First-principles data

| Crystal | Space group | System | Method | Remark | Result |
|---|---|---|---|---|---|
| monoclinic DySCl | No. 14 | - | r2SCAN | - | cell volume per atom 25 Å³/atom |
| γ-GaSe | R3m | Ga vacancy, site 3a at 0 0 0.1 | r2SCAN+rVV10 with HSE06 band edges | further charges may be stable | ZPL energy for hole capture by the -2 charge state 1.47 eV; lattice reorganization energy λ (h⁺ capture, initial q = -2) 0.31 eV; ⟨ħω⟩ (h⁺ capture, initial q = -2) 11 meV; lower-bound Huang-Rhys factor for capture of a hole by the defect with charge -2 29.7; ΔEb (classical, nonradiative hole capture, q = -2) 1.07 eV; PL peak position for radiative hole capture by the -2 charge state 1.16 eV |
| orthorhombic La-Ni-Ir compound LaNi₄Ir | No. 65 | - | r2SCAN | - | interband ε2 averaged over 800–2500 nm 48 |
| trigonal CsSrUCl₆ (cesium strontium uranium chloride) | No. 163 | - | r2SCAN+U | - | principal component of the electric field gradient at the cesium site -0.46 ×10²¹ V/m²; (Vxx − Vyy)/Vzz at the Cs site 0.00; Cs quadrupolar coupling constant CQ (absolute value) 0.038 MHz; highest ν_NQR(Cs) 0.008 MHz; principal component of the electric field gradient at the strontium site 1.38 ×10²¹ V/m²; (Vxx − Vyy)/Vzz at the Sr site 0.00 |
| Ga2SiS | I-42d | F on S's site | HSE06 | - | (-1/+1) defect level above the top of the valence band 1.10 eV; (-1/+1) defect level below the bottom of the conduction band 1.01 eV |
| tetragonal HfGeS | No. 129 | - | r2SCAN | - | colour parameter L* 72; a* value 0.00; b* value -1; chroma (C*ab) 1 |
| rhombohedral BiInSe₃ (bismuth indium selenide) | No. 160 | - | rVV10 | - | directionally averaged hole effective mass (harmonic mean) 0.386 m_0 |
| hexagonal Hf₄InGaP₂ (hafnium indium gallium phosphide) | No. 187 | - | r2SCAN | - | interband ε2 averaged over 800–2500 nm 33 |